Simulation summary

Q: What does PET-OMat corrected by r2SCAN+rVV10, by classical dynamics give for Na₃Sm₂Er₃Cl₁₈ (sodium samarium erbium chloride) (P6̄) (element: Na, temperature: 600, vacancies: 2) (remark: an upper limit)?
A: The log₁₀ D*(Na) (value or upper bound, 600 K, 2% Na vacancies, MD with a DFT-corrected MLIP) is -4.91 cm²/s and the logarithm of the sodium ion conductivity (or its upper limit) at 600 K with 2% vacancies on the sodium sublattice is -0.16 log₁₀ of S/cm.